Simulation summary

In$_{2}$Ti$_{4}$CO (space group P-3m1) | PBEsol+DMFT | electronic specific-heat coefficient γ 15.552 mJ/(mol K²)
HfS$_{2}$ (space group R-3m) | r2SCAN+rVV10 | C$_{V}$ at 50 K 17.1 J/(mol K) | C$_{V}$ at 100 K 37.5 J/(mol K) | C$_{V}$ at 200 K 60.0 J/(mol K) | C$_{V}$ at 298 K 67.5 J/(mol K) | C$_{V}$ at 600 K 72.9 J/(mol K) | C$_{V}$ at 1000 K 74.1 J/(mol K)
SnMgY (space group I4/mmm) | DFT (r2SCAN) | E above hull 0.0 meV atom⁻¹ | cohesive energy E$_{c}$ 3.71 eV per atom | total DOS at the Fermi energy 0.33 per eV per atom | γ$_{bare}$ 2.31 mJ/(mol K²) | mass per unit volume 5.02 g/cm3 | SOC-corrected formation energy -0.680 eV per atom
PtPdRhSb (space group P4/nmm) | DFT (r2SCAN) | E above hull 84 meV atom⁻¹ | cohesive energy E$_{c}$ 4.70 eV per atom | total DOS at the Fermi energy 0.36 per eV per atom | γ$_{bare}$ 3.36 mJ/(mol K²) | mass per unit volume 13.71 g/cm3 | SOC-corrected formation energy -0.240 eV per atom
MgHfGa2 (space group P4/mmm) | DFT (r2SCAN) | E above hull 44 meV atom⁻¹ | cohesive energy E$_{c}$ 3.80 eV per atom | total DOS at the Fermi energy 0.29 per eV per atom | γ$_{bare}$ 2.76 mJ/(mol K²) | mass per unit volume 8.13 g/cm3 | SOC-corrected formation energy -0.363 eV per atom
Co$_{2}$WTa$_{3}$ (space group Fmm2) | PBEsol+DMFT | electronic specific-heat coefficient γ 12.618 mJ/(mol K²)
Co$_{7}$LuCa$_{2}$P$_{3}$ (space group I-4m2) | PBEsol+DMFT | electronic specific-heat coefficient γ 72.81 mJ/(mol K²)
ZnRuMnMo (space group F-43m), using the MoMnFeZn cell parameters | PBEsol+DMFT | electronic specific-heat coefficient γ 23.308 mJ/(mol K²)
brownmillerite Sr2In2O5 (space group Ima2), temperature: 300 | self-consistent phonons (a learned potential corrected by r2SCAN, on DFT's structure as the potential relaxed it when warm) | SCPH phonon free energy at 300 K using a machine-learned potential corrected to r2SCAN 12.5 meV atom⁻¹ | vibrational entropy at 300 K from SCPH with an r2SCAN-corrected machine-learning potential 228.6 J/(mol K) | dynamical stabilization temperature (SCPH, r2SCAN-corrected potential) 0.0 K | σ^A (300 K, SCPH, r2SCAN-corrected MLIP, no zero-point motion) 0.23
CuNb2Sb3 (space group P-4m2), -0.75% uniaxial strain along [001] | PBEsol+DMFT | electronic specific-heat coefficient γ 9.468 mJ/(mol K²)
β-HgAg$_{2}$I$_{4}$ | r2SCAN+rVV10 | C$_{V}$ at 50 K 116.9 J/(mol K) | C$_{V}$ at 100 K 154.7 J/(mol K) | C$_{V}$ at 200 K 169.4 J/(mol K) | C$_{V}$ at 298 K 172.2 J/(mol K) | C$_{V}$ at 600 K 174.3 J/(mol K) | C$_{V}$ at 1000 K 174.3 J/(mol K); vs observed: heat capacity 47.4 cal/(mol K) (298 K)
V$_{5}$Se$_{4}$ (space group C2/m) | DFT (r2SCAN) | E above hull 63 meV atom⁻¹ | cohesive energy E$_{c}$ 4.60 eV per atom | total DOS at the Fermi energy 0.02 per eV per atom | γ$_{bare}$ 0.54 mJ/(mol K²) | mass per unit volume 5.73 g/cm3
Al$_{2}$Mg$_{2}$CaN$_{4}$ (space group Cm) | DFT (r2SCAN) | S$_{vib}$(50 K) 3.6 J/(mol K) | S$_{vib}$(100 K) 20.7 J/(mol K) | S$_{vib}$(200 K) 74.7 J/(mol K) | S$_{vib}$(298 K) 129.6 J/(mol K) | S$_{vib}$(600 K) 257.4 J/(mol K) | S$_{vib}$(1000 K) 365.4 J/(mol K)
TaPt2Ni (space group I4/mmm), +1% uniaxial strain along [001] | PBEsol+DMFT | electronic specific-heat coefficient γ 4.616 mJ/(mol K²)
non-crystalline 77.2SnO$_{2}$-8.7Ga$_{2}$O$_{3}$-14.1ZnO (mol%) | r2SCAN+rVV10 (remark: a learned potential made the glass) | vibrational entropy at 300 K 2.41 k_B per atom | zero-point vibrational energy (ZPVE) 68.2 meV atom⁻¹
Mn$_{2}$CuSe$_{4}$ (space group Fd-3m) | DFT (r2SCAN) | E above hull 0.0 meV atom⁻¹ | cohesive energy E$_{c}$ 3.57 eV per atom | total DOS at the Fermi energy 0.41 per eV per atom | γ$_{bare}$ 6.72 mJ/(mol K²) | mass per unit volume 5.69 g/cm3